DFT results

| compound | symmetry | functional | remark | largest unsigned sphere-projected magnetic moment among titanium sites [μB] | measured |
|---|---|---|---|---|---|
| NdTiO3 | Pnma, #62 | HSE06 | 4f moments left out | 0.68 | ordered moment = 0.45 μB (perovskite, for Ti, 4 K, neutron diffraction) |